Calculated properties

Crystal & Space group & Method & Remark & Result \\
\hline
Sr$_{5}$MgO$_{6}$ & C2/m & r²SCAN+D3(BJ)-ATM & - & conventional cell volume (Z = 2) 378.0 Å³ \\
Cs$_{2}$MnF$_{6}$ & P$\bar{3}$m1 & DFT-PBEsol & - & volume of the unit cell (Z = 1) 158.7 Å³; volume per atom 17.63 Å³ \\
MgGe2 & P6/mmm & DFT-PBEsol & - & cell volume V 56.35 Å³; number of atoms in the cell 3 \\
In$_{2}$Al$_{2}$N$_{3}$As & Pm & SOGGA & - & conventional cell volume (Z = 1) 120.9 Å³ \\
SiGe$_{3}$O$_{8}$ & C2 & DFT-PBEsol & - & unit cell volume 353.7 Å³; number of formula units Z 2; volume per atom 14.74 Å³ \\
PdPt$_{12}$Sn$_{3}$ & P4/mmm & DFT-r2SCAN & - & volume of the conventional unit cell (Z = 1) 256.3 Å³ \\
CuGe$_{4}$ & P3$_{1}$21 & DFT-PBEsol & - & cell volume V 261.7 Å³; number of formula units Z 3 \\
HfV3O9 & Ama2 & r²SCAN+U & - & cell volume (Z = 4) 981.8 Å³ \\
Zr$_{2}$IrCo & R$\bar{3}$m & DFT-HSE06 & - & volume of the unit cell (hexagonal axes, 12 atoms) 208.9 Å³ \\
SbSAt & P2$_{1}$/m & DFT-r2SCAN & - & volume of the conventional unit cell (Z = 2) 223.0 Å³ \\
Sr$_{6}$Pb$_{2}$NF & P4/mmm & r²SCAN+rVV10 & - & cell volume V 286.2 Å³; number of formula units Z 1 \\
NiCr$_{2}$ZrO$_{6}$ & R3 & r²SCAN+U & - & unit-cell volume (hexagonal axes) 316.5 Å³; number of formula units Z 3; volume per atom 10.55 Å³ \\
LaFe$_{2}$AsN & Cmcm & DFT-r2SCAN & doubtful: a missing or small moment may come from starting with too little spin, or none & volume of the unit cell (20 atoms) 286.1 Å³ \\
CsInSe & P4/nmm & optB88-vdW & - & volume of the unit cell 229.9 Å³; number of atoms in the cell 6; volume per atom 38.31 Å³ \\
MnSn$_{2}$TaO$_{8}$ & Immm & r²SCAN+rVV10 & - & unit cell volume (48 atoms) 556.6 Å³; volume per atom 11.60 Å³ \\
KLiNp2Se4 & Cmcm & r²SCAN+rVV10 & - & volume of the conventional unit cell 884.5 Å³; number of atoms in the cell 32 \\
SnZn2HgS4 & P-42m & PET-OMat-S (machine-learned potential) & - & cell volume V (8 atoms) 199.6 Å³ \\
MgSc$_{3}$Hf$_{4}$N$_{8}$ & R$\bar{3}$m & DFT-r2SCAN & - & volume of the conventional unit cell (hexagonal axes) 546.7 Å³; number of atoms in the cell 48 \\
Fe$_{2}$Pt$_{3}$Ni$_{2}$ & Cm & DFT-PBEsol & - & unit cell volume 180.4 Å³; number of atoms in the cell 14 \\
sodium rhodium fluoride NaRhF6 & R-3, No. 148 & DFT-PBEsol & doubtful: two programs disagree under PBEsol & cell volume (hexagonal axes) 368.1 Å³; number of formula units Z 3 \\
Hg$_{2}$Mn$_{2}$N & Cmmm & DFT-PBE & - & cell volume V (Z = 2) 180.1 Å³ \\
Sr$_{2}$CaIrS$_{6}$ & P2$_{1}$/c & DFT-r2SCAN & - & unit cell volume (20 atoms) 453.1 Å³ \\
WPCl & P-6m2 & rev-vdW-DF2 & - & conventional cell volume (6 atoms) 105.0 Å³; volume per atom 17.50 Å³ \\
WRh$_{2}$Co & Ama2 & DFT-PBEsol & - & unit cell volume 209.2 Å³; number of formula units Z 4; volume per atom 13.08 Å³ \\
NaBiZr$_{2}$O$_{6}$ & P4mm & DFT-r2SCAN & - & conventional cell volume (Z = 1) 144.1 Å³ \\
Ag3AuS6 & P1 & DFT-r2SCAN & - & unit cell volume 208.8 Å³; number of atoms in the cell 10; volume per atom 20.88 Å³ \\
Na$_{3}$La$_{2}$PuSe$_{6}$ & C2/m & r²SCAN+rVV10 & - & volume of the unit cell (24 atoms) 659.5 Å³ \\
RuMnIr6 & P4/mmm & PET-OMat-S (machine-learned potential) & - & unit-cell volume (Z = 1) 113.3 Å³ \\
MnTi$_{5}$Nb$_{18}$O$_{36}$ & P3 & r²SCAN+U & - & unit cell volume 790.8 Å³; number of formula units Z 1 \\
La5Si3 & P63/mcm & DFT-r2SCAN & - & cell volume (16 atoms) 482.7 Å³; volume per atom 30.17 Å³ \\
CuSn2CdO4 & Pm & DFT-PBE & - & cell volume V (8 atoms) 149.8 Å³ \\
CsKNa$_{2}$Te$_{2}$ & P$\bar{3}$m1 & DFT-PBEsol & - & unit cell volume 218.2 Å³; number of formula units Z 1 \\